Calculated properties

According to r2SCAN meta-GGA, ThRu [Cmcm] has an absorptive part ε_2 of the interband dielectric function averaged from 800 to 2500 nm of 52. At the r2SCAN meta-GGA level, BaGeIn2Pd [I4mm] shows an absorptive part ε_2 of the interband dielectric function averaged from 800 to 2500 nm of 16. According to r2SCAN meta-GGA, SbTi [P6_3/mmc] has an absorptive part ε_2 of the interband dielectric function averaged from 800 to 2500 nm of 34. At the r2SCAN+rVV10 level, Ca2RhSb2 [C2/m] shows an absorptive part ε_2 of the interband dielectric function averaged from 800 to 2500 nm of 19. According to r2SCAN meta-GGA, Zr2TaRu5B2 [P4/mbm] has an absorptive part ε_2 of the interband dielectric function averaged from 800 to 2500 nm of 13. At the r2SCAN+rVV10 level, Ba5I4Pb [I4/m] shows an absorptive part ε_2 of the interband dielectric function averaged from 800 to 2500 nm of 4.3. At the r2SCAN+rVV10 level, BaBiPd2 [Pmmn] shows an absorptive part ε_2 of the interband dielectric function averaged from 800 to 2500 nm of 13. At the r2SCAN meta-GGA level, Sn2SrZn3 [C2/m] shows an absorptive part ε_2 of the interband dielectric function averaged from 800 to 2500 nm of 32. At the r2SCAN meta-GGA level, AlCaGa2 [Cmcm] shows an absorptive part ε_2 of the interband dielectric function averaged from 800 to 2500 nm of 40. According to r2SCAN meta-GGA, Al3MgZr12 [P4/mmm] has an absorptive part ε_2 of the interband dielectric function averaged from 800 to 2500 nm of 52. At the r2SCAN meta-GGA level, Au2MnPd [P4/mmm] shows an absorptive part ε_2 of the interband dielectric function averaged from 800 to 2500 nm of 36. According to r2SCAN meta-GGA, ScRhIn2 [Cmcm] has an absorptive part ε_2 of the interband dielectric function averaged from 800 to 2500 nm of 22. At the r2SCAN meta-GGA level, CNbTi [R-3m] shows an absorptive part ε_2 of the interband dielectric function averaged from 800 to 2500 nm of 33. According to r2SCAN meta-GGA, RhSnZr [P-62m] has an absorptive part ε_2 of the interband dielectric function averaged from 800 to 2500 nm of 19. According to r2SCAN meta-GGA, Au6Pd3Ti2 [C2/m] has an absorptive part ε_2 of the interband dielectric function averaged from 800 to 2500 nm of 37. According to r2SCAN meta-GGA, Hf2NbC3 [Pnma] has an absorptive part ε_2 of the interband dielectric function averaged from 800 to 2500 nm of 17. According to r2SCAN meta-GGA, PRh2Sr2 [C2/c] has an absorptive part ε_2 of the interband dielectric function averaged from 800 to 2500 nm of 26. At the r2SCAN meta-GGA level, Ba2Ga3Al4Sn [P-4m2] shows an absorptive part ε_2 of the interband dielectric function averaged from 800 to 2500 nm of 25. According to r2SCAN meta-GGA, NTi2 [R-3m] has an absorptive part ε_2 of the interband dielectric function averaged from 800 to 2500 nm of 35. According to r2SCAN meta-GGA, GaY3 [Immm] has an absorptive part ε_2 of the interband dielectric function averaged from 800 to 2500 nm of 32. At the r2SCAN meta-GGA level, CuIrLa2 [P2_1/m] shows an absorptive part ε_2 of the interband dielectric function averaged from 800 to 2500 nm of 27. According to r2SCAN meta-GGA, Co2PtZr [P4/mmm] has an absorptive part ε_2 of the interband dielectric function averaged from 800 to 2500 nm of 17. According to r2SCAN meta-GGA, AgLi2Sn [F-43m] has an absorptive part ε_2 of the interband dielectric function averaged from 800 to 2500 nm of 7.9. According to r2SCAN meta-GGA, CuSi2Zr2 [C2/m] has an absorptive part ε_2 of the interband dielectric function averaged from 800 to 2500 nm of 27. According to r2SCAN meta-GGA, Al5Rh6Zr [Cmmm] has an absorptive part ε_2 of the interband dielectric function averaged from 800 to 2500 nm of 26. According to r2SCAN meta-GGA, PdPt5Sb2 [Pbam] has an absorptive part ε_2 of the interband dielectric function averaged from 800 to 2500 nm of 34. According to r2SCAN meta-GGA, Zr6RhZn5 [Immm] has an absorptive part ε_2 of the interband dielectric function averaged from 800 to 2500 nm of 41. At the r2SCAN meta-GGA level, GaMgRh4Sc2 [R-3m] shows an absorptive part ε_2 of the interband dielectric function averaged from 800 to 2500 nm of 39. According to r2SCAN meta-GGA, Ba2Ga3Ge4Mg [P-4m2] has an absorptive part ε_2 of the interband dielectric function averaged from 800 to 2500 nm of 19. According to r2SCAN meta-GGA, Co3Ti2V [P4/mmm] has an absorptive part ε_2 of the interband dielectric function averaged from 800 to 2500 nm of 22. At the r2SCAN meta-GGA level, AlTi [Pnma] shows an absorptive part ε_2 of the interband dielectric function averaged from 800 to 2500 nm of 34. According to r2SCAN meta-GGA, Ag3Al2Au3 [P-62m] has an absorptive part ε_2 of the interband dielectric function averaged from 800 to 2500 nm of 44.